{"formula": "Ag2BaZn", "sg": "R-3m", "xc": "r²SCAN", "plasma energy [eV]": 5.00, "Fermi velocity vF (rms) [×10⁵ m/s]": 7.14, "electrical resistivity times electron MFP [×10⁻¹⁶ Ω m²]": 15.7, "minimum plasma frequency [eV]": 3.04, "plasma frequency along the direction where it is highest [eV]": 5.73, "best-axis ρλ [×10⁻¹⁶ Ω m²]": 12.7}
{"formula": "Ti5Te", "sg": "Cmmm", "xc": "r²SCAN", "plasma energy [eV]": 2.09, "Fermi velocity vF (rms) [×10⁵ m/s]": 2.03, "electrical resistivity times electron MFP [×10⁻¹⁶ Ω m²]": 24.3, "minimum plasma frequency [eV]": 1.58, "plasma frequency along the direction where it is highest [eV]": 2.49, "best-axis ρλ [×10⁻¹⁶ Ω m²]": 18.2}
{"formula": "NbNi2Pd3", "sg": "Cmmm", "xc": "r²SCAN", "plasma energy [eV]": 3.53, "Fermi velocity vF (rms) [×10⁵ m/s]": 3.00, "electrical resistivity times electron MFP [×10⁻¹⁶ Ω m²]": 13.9, "minimum plasma frequency [eV]": 2.59, "plasma frequency along the direction where it is highest [eV]": 4.00, "best-axis ρλ [×10⁻¹⁶ Ω m²]": 11.5}
{"formula": "Ag8MgSn2", "sg": "Immm", "xc": "r²SCAN", "plasma energy [eV]": 6.35, "Fermi velocity vF (rms) [×10⁵ m/s]": 10.1, "electrical resistivity times electron MFP [×10⁻¹⁶ Ω m²]": 12.8, "minimum plasma frequency [eV]": 5.88, "plasma frequency along the direction where it is highest [eV]": 6.70, "best-axis ρλ [×10⁻¹⁶ Ω m²]": 11.9}
{"formula": "AlMg2", "sg": "Cmcm", "xc": "r²SCAN", "plasma energy [eV]": 7.71, "Fermi velocity vF (rms) [×10⁵ m/s]": 10.4, "electrical resistivity times electron MFP [×10⁻¹⁶ Ω m²]": 9.14, "minimum plasma frequency [eV]": 7.33, "plasma frequency along the direction where it is highest [eV]": 8.05, "best-axis ρλ [×10⁻¹⁶ Ω m²]": 8.42}
{"formula": "CuRuScZr", "sg": "F-43m", "xc": "r²SCAN", "plasma energy [eV]": 4.52, "Fermi velocity vF (rms) [×10⁵ m/s]": 4.71, "electrical resistivity times electron MFP [×10⁻¹⁶ Ω m²]": 11.7}
{"formula": "SrZrNi10", "sg": "Pmmm", "xc": "r²SCAN", "plasma energy [eV]": 3.67, "Fermi velocity vF (rms) [×10⁵ m/s]": 3.01, "electrical resistivity times electron MFP [×10⁻¹⁶ Ω m²]": 12.7, "minimum plasma frequency [eV]": 3.11, "plasma frequency along the direction where it is highest [eV]": 4.17, "best-axis ρλ [×10⁻¹⁶ Ω m²]": 9.88}
{"formula": "TiPd2Pt", "sg": "Amm2", "xc": "r²SCAN", "plasma energy [eV]": 2.45, "Fermi velocity vF (rms) [×10⁵ m/s]": 3.41, "electrical resistivity times electron MFP [×10⁻¹⁶ Ω m²]": 36.1, "minimum plasma frequency [eV]": 2.40, "plasma frequency along the direction where it is highest [eV]": 2.54, "best-axis ρλ [×10⁻¹⁶ Ω m²]": 30.3}
{"formula": "Se2TeZr2", "sg": "C2/c", "xc": "r²SCAN", "plasma energy [eV]": 3.25, "Fermi velocity vF (rms) [×10⁵ m/s]": 4.22, "electrical resistivity times electron MFP [×10⁻¹⁶ Ω m²]": 21.3, "minimum plasma frequency [eV]": 2.41, "plasma frequency along the direction where it is highest [eV]": 4.04, "best-axis ρλ [×10⁻¹⁶ Ω m²]": 14.6}
{"formula": "Ac3O10Ru2", "sg": "C2/m", "xc": "r²SCAN", "plasma energy [eV]": 0.57, "Fermi velocity vF (rms) [×10⁵ m/s]": 0.99, "electrical resistivity times electron MFP [×10⁻¹⁶ Ω m²]": 160, "minimum plasma frequency [eV]": 0.16, "plasma frequency along the direction where it is highest [eV]": 0.78, "best-axis ρλ [×10⁻¹⁶ Ω m²]": 88.6}
{"formula": "La3MgNi8", "sg": "R3m", "xc": "r²SCAN", "plasma energy [eV]": 2.01, "Fermi velocity vF (rms) [×10⁵ m/s]": 2.15, "electrical resistivity times electron MFP [×10⁻¹⁶ Ω m²]": 28.1, "minimum plasma frequency [eV]": 1.44, "plasma frequency along the direction where it is highest [eV]": 2.24, "best-axis ρλ [×10⁻¹⁶ Ω m²]": 22.6}
{"formula": "BaScIn2", "sg": "P4/mmm", "xc": "r²SCAN", "plasma energy [eV]": 4.02, "Fermi velocity vF (rms) [×10⁵ m/s]": 4.89, "electrical resistivity times electron MFP [×10⁻¹⁶ Ω m²]": 16.8, "minimum plasma frequency [eV]": 3.01, "plasma frequency along the direction where it is highest [eV]": 4.44, "best-axis ρλ [×10⁻¹⁶ Ω m²]": 14.0}
{"formula": "Co2Ga3Sc2", "sg": "C2/m", "xc": "r²SCAN", "plasma energy [eV]": 3.18, "Fermi velocity vF (rms) [×10⁵ m/s]": 3.57, "electrical resistivity times electron MFP [×10⁻¹⁶ Ω m²]": 18.9, "minimum plasma frequency [eV]": 2.71, "plasma frequency along the direction where it is highest [eV]": 3.64, "best-axis ρλ [×10⁻¹⁶ Ω m²]": 15.1}
{"formula": "AgCa2Zn", "sg": "Amm2", "xc": "r²SCAN", "plasma energy [eV]": 4.74, "Fermi velocity vF (rms) [×10⁵ m/s]": 6.03, "electrical resistivity times electron MFP [×10⁻¹⁶ Ω m²]": 14.6, "minimum plasma frequency [eV]": 3.94, "plasma frequency along the direction where it is highest [eV]": 5.58, "best-axis ρλ [×10⁻¹⁶ Ω m²]": 11.1}
{"formula": "Cd4Li8Sr", "sg": "I4/mmm", "xc": "r²SCAN", "plasma energy [eV]": 5.26, "Fermi velocity vF (rms) [×10⁵ m/s]": 7.08, "electrical resistivity times electron MFP [×10⁻¹⁶ Ω m²]": 13.5, "minimum plasma frequency [eV]": 4.45, "plasma frequency along the direction where it is highest [eV]": 6.59, "best-axis ρλ [×10⁻¹⁶ Ω m²]": 9.41}
{"formula": "Al3Ge2Y2", "sg": "C2/m", "xc": "r²SCAN", "plasma energy [eV]": 4.35, "Fermi velocity vF (rms) [×10⁵ m/s]": 7.10, "electrical resistivity times electron MFP [×10⁻¹⁶ Ω m²]": 19.4, "minimum plasma frequency [eV]": 3.82, "plasma frequency along the direction where it is highest [eV]": 4.90, "best-axis ρλ [×10⁻¹⁶ Ω m²]": 16.2}